Computed values

compound & space group & measured & method & remark & formation energy [eV/atom] \\
\hline
iridium boride Ir3B2 & Imma & - & MACE-MPA-0 (machine-learned potential) & - & -0.2 \\
Ca2SiSe2S2 & Cc & - & LDA & doubtful: it includes the strain energy of another functional's geometry & -1.5 \\
Ru-Co-Ni compound RuCo4Ni3 & Pmm2 & - & r²SCAN & doubtful & 0.1 \\
Zn-V-Ga compound ZnV2Ga4 & I4/mmm & - & HSE & - & -0.1 \\
scheelite-type BaWO4 & I41/a & formation enthalpy -402 kcal/mol, or -2.91 eV/atom (298 K) & RPBE & - & -2.6 \\
calcium aluminum vanadium oxide Ca2AlVO6 & P21/c & - & r²SCAN & - & -3.1 \\
Nb-W compound NbW5 & C2/m & - & HSE & - & 0.0 \\
Ta-Nb-W-Ag compound Ta3NbW2Ag2 & Pmm2 & - & optB88-vdW & doubtful: it includes the strain energy of another functional's geometry & 0.2 \\
GdYb(PO4)2 & I-4m2 & - & r²SCAN & - & -3.2 \\
Mo6SnSi & P4/mmm & - & PET-OMAD-S (machine-learned potential) & - & 0.1 \\
SrHF & P4/nmm & - & r²SCAN & - & -2.4 \\
spinel ZnSc2O4 & - & - & r²SCAN & - & -3.2 \\